formula, symmetry, method, result
LaCu2Au, "P4/mmm, no. 123", r²SCAN, conventional cell volume 81.05 Å³; number of atoms in the cell 4; volume per atom 20.26 Å³
Hf2ZrTi3Sn3, "Amm2, no. 38", optB88-vdW, unit cell volume (18 atoms) 371.8 Å³
NpPuO6, P-1, r²SCAN, volume of the conventional unit cell (8 atoms) 141.3 Å³
Sc10In3Te3, "P-62m, no. 189", r²SCAN+rVV10, volume of the conventional unit cell 366.2 Å³; number of atoms in the cell 16
inverse perovskite Rb3AuO, -, PW91, unit cell volume 175.9 Å³; number of formula units Z 1
ScIn2AlN4, Cmmm, PET-OMAD-S (machine-learned potential), volume of the conventional unit cell 179.8 Å³; number of atoms in the cell 16
LaNi2Si2, I4/mmm, SevenNet-0 (machine-learned potential), volume of the conventional unit cell (10 atoms) 163.3 Å³
CaPdBi2O6, R3, r²SCAN, unit cell volume (hexagonal axes) 421.5 Å³; number of formula units Z 3
NbNiRuZn, "I-4m2, no. 119", r²SCAN, cell volume (Z = 2) 110.3 Å³; volume per atom 13.79 Å³
Pd2Au3In2Si3, "P2/m, no. 10", PBEsol, unit cell volume (Z = 1) 175.4 Å³
Ag5In, "P-62m, no. 189", SG4, unit cell volume (Z = 1) 104.0 Å³
CaIrAu, "Imma, no. 74", HISS, cell volume V 231.6 Å³; number of formula units Z 4
Ti4S6SeTe, "P3m1, no. 156", rev-vdW-DF2, unit cell volume 240.8 Å³; number of formula units Z 1
Ta2InC, "R3m, no. 160", r²SCAN+rVV10, volume of the conventional unit cell (hexagonal axes) 183.8 Å³; number of formula units Z 3
WNi3P4, "P-6m2, no. 187", r²SCAN+rVV10, volume of the conventional unit cell (Z = 2) 204.5 Å³
VRuN2, "P-6, no. 174", PBEsol, conventional cell volume 115.4 Å³; number of formula units Z 3